compound; space group; functional; remark; result
CrPt6As; P4/mmm; optB88-vdW; another spin order may be lower; total spin moment 3.80 μB per formula unit
CaFeMo; P2₁/m, No. 11; r2SCAN; -; total spin moment per formula unit 0.00 μB
F₄Ge₁₁Se₂₀; P4̄, No. 81; r2SCAN+rVV10; -; net magnetic moment 0.00 μB/formula unit
CeCl₆Rb₂; Fm3̄m, No. 225; r2SCAN+rVV10; -; net magnetic moment 0.00 μB per formula unit
MgN₂Sn; Cmmm, No. 65; HSE06; -; magnetic moment per formula unit 0.00 μB
Co₂Cs₂F₉K; P6₃/mmc, No. 194; PBE+U; another spin order may be lower; net moment per formula unit 7.99 μB
F₆RbTa; P6₃mc, No. 186; PBE; -; net moment per formula unit 0.00 μB
KCa(N3)3; R-3m; HSE06; -; net moment 0.00 μB/formula unit
Na3NbS4; I-43m; PBE; -; magnetic moment 0.00 μB per formula unit
As₂ILaO₄; Amm2, No. 38; r2SCAN+rVV10; -; total spin moment per formula unit 0.00 μB
C₂MnO₆Sr; R3̄, No. 148; r2SCAN+U; -; total spin moment 0.00 μB per formula unit
Mo5As4Se; P-6m2; r2SCAN; -; total spin moment 0.00 μB/formula unit
Co₃Cu₁₃InMg₆O₂₆Sb₃; R3, No. 146; r2SCAN+U; -; magnetic moment 0.00 μB/formula unit
chalcopyrite BCuS₂; -; HSE06; -; M_tot 0.00 μB per formula unit
CaCdPb; P-62m; r2SCAN; -; net moment 0.00 μB/formula unit
AlCo₂Si; P2₁, No. 4; r2SCAN; another spin order may be lower; net magnetic moment 1.05 μB/formula unit
Ag₂CuO₄P; P1, No. 1; r2SCAN; -; total magnetic moment per formula unit 0.00 Bohr magnetons
Cu₂GaLi₃MgSi; P4̄m2, No. 115; r2SCAN; -; magnetic moment 0.00 μB per formula unit
hexagonal BaSe₃Zr; -; r2SCAN+rVV10; -; magnetic moment 0.00 μB/formula unit
Au₃GaMn; P2₁/m, No. 11; HISS; another spin order may be lower; magnetic moment 4.58 μB per formula unit
pinchite (Cl₂Hg₅O₄); -; r2SCAN; -; M_tot 0.00 μB per formula unit
GaGeSiV₉; Pmm2, No. 25; r2SCAN; -; magnetic moment 2.94 μB per formula unit
AlCO₄; P3̄, No. 147; r2SCAN+rVV10; the magnetic order is undecided; total magnetic moment per formula unit 0.50 Bohr magnetons
La4MgSi4; Pnma; r2SCAN; -; total magnetic moment 1.60 μB per formula unit
Au₅Ir₃Tm₈; Pm3̄m, No. 221; r2SCAN; 4f moments left out; total spin moment 0.00 μB per formula unit
Cu₃Se₄V; I4̄2m, No. 121; PBE; -; total magnetic moment 0.00 μB/formula unit
Gd₃O₂₃Y₁₃; P1, No. 1; r2SCAN; the magnetic order is undecided; magnetic moment 7.00 μB/formula unit
Al₂FeGe; Pna2₁, No. 33; r2SCAN; -; total magnetic moment 0.00 μB/formula unit
Hf₃N₂; R3̄c, No. 167; r2SCAN+rVV10; -; total spin moment 0.00 μB/formula unit
PbYb; P4/mmm, No. 123; r2SCAN; -; M_tot 0.00 μB per formula unit
CuLa₂O₁₂Sr₂Ti₃; P4/mmm, No. 123; r2SCAN; -; magnetic moment 0.00 μB per formula unit
TeZn; Pnnm, No. 58; r2SCAN+rVV10; -; net magnetic moment 0.00 μB per formula unit